r2SCAN+rVV10 with HSE06 band edges run on BaZnF₄(110) (Cmc2₁) with a Te(101̄0) (P3₁21) overlayer finished: VBM of Te relative to BaZnF₄ = 4.03 eV, CBM of Te relative to BaZnF₄ = -2.72 eV